Computed values

- Y3Sb2Te (I4/mmm): the Boltzmann equation for a metal (r²SCAN, scaled by Ziman's formula, with PBEsol's spin-orbit correction) electron-phonon resistivity at 77 K in the Ziman approximation 3.83 micro-ohm cm